Simulation summary

Fm-3m Al(111) on Pbam Ca2SnO4(010)
functional: r²SCAN+rVV10
remark: this method failed a lab check: work of separation
W_sep: 2.13 J m-2

Cr (110)/Al₂O₃ (100) (β-gallia structure) interface
functional: r²SCAN+rVV10
remark: this method failed a lab check: a work of adhesion's change between two substrates
W_sep: 0.80 J m-2
adhesion energy W_ad (capped at twice the metal's surface energy): 0.80 J m-2
wetting angle: 138 °
experiment: Cr on Al2O3: work of adhesion 2.02 J/m² (single crystal, (0001) face, liquid metal)

P6₃/mmc Pm (0001)/Fm3̄m Li₂O (111)
functional: r²SCAN+rVV10
remark: this method failed a lab check: work of separation
W_sep: 0.440 J m-2

Sc (0001)/YF₃ (001) (β-YF3 type) interface
functional: r²SCAN+rVV10
remark: this method failed a lab check: a work of adhesion's change between two substrates
W_sep: 1.21 J m-2
adhesion energy W_ad (capped at twice the metal's surface energy): 1.21 J m-2
wetting angle: 101 °

Pmmn Cu₃Sn (100)/F4̄3m BAs (110)
functional: r²SCAN+rVV10
remark: this method failed a lab check: work of separation
W_sep: 1.62 J m-2

P2₁/c La₂SiO₅ (010)/Pa3̄ MgSe₂ (100)
functional: r²SCAN+rVV10
W_sep: 0.701 J m-2
d_min (film–substrate): 1.95 Å
dipole-induced potential shift at the interface: -0.977 eV

Fd3̄m LaRh₂ (100)/C2/m As₂Te₃ (001)
functional: r²SCAN+rVV10
remark: this method failed a lab check: work of separation
W_sep: 2.87 J m-2

Cu (001)/N-terminated Ta₂N (1̄21̄1) (ε-Fe2N type) interface
functional: r²SCAN+rVV10
W_sep: 2.85 J m-2
adhesion energy W_ad (capped at twice the metal's surface energy): 2.85 J m-2
wetting angle: 66 °
interlayer distance at the interface: 1.38 Å

Pnma SrTa₂O₆ (100)/F4̄3m ZnSe (110)
functional: r²SCAN+rVV10
W_sep: 0.88 J m-2
d_min (film–substrate): 2.04 Å
dipole-induced potential shift at the interface: -1.73 eV

F4̄3m AlP (111)A/P2₁/c La₂SiO₅ (100)
functional: r²SCAN+rVV10
W_sep: 1.47 J m-2
d_min (film–substrate): 1.83 Å
dipole-induced potential shift at the interface: 2.38 eV

C2/m As₂Te₃ (100)/P2₁ AsS₂ (100)
functional: r²SCAN+rVV10
W_sep: 0.31 J m-2
d_min (film–substrate): 3.36 Å
dipole-induced potential shift at the interface: -0.12 eV

P63/mmc Dy(10-11) on Pm-3m KHgF3(110)
functional: r²SCAN+rVV10
remark: this method failed a lab check: work of separation
W_sep: 6.98 J m-2

I41/amd ZrSiO4(110) on C2/m Ga2O3(100)
functional: r²SCAN+rVV10
W_sep: 0.670 J m-2
d_min (film–substrate): 2.02 Å
dipole-induced potential shift at the interface: -0.110 eV

P63/mmc Os(0001) on Fd-3m SrPd2(111)
functional: r²SCAN+rVV10
W_sep: 2.87 J m-2
d_min (film–substrate): 2.74 Å
contact potential difference V_CPD: 2.53 eV

Ag(001) on Si3N4(0001) (β-silicon nitride structure)
functional: r²SCAN+rVV10
remark: this method failed its lab check
W_sep: 0.97 J m-2
adhesion energy W_ad (capped at twice the metal's surface energy): 0.97 J m-2
wetting angle: 105 °

P6̄m2 WC (101̄0)/Pmc2₁ InGaN₂ (100) [wurtzite (11-20)]
functional: r²SCAN+rVV10
remark: this method failed a lab check: work of separation
W_sep: 2.55 J m-2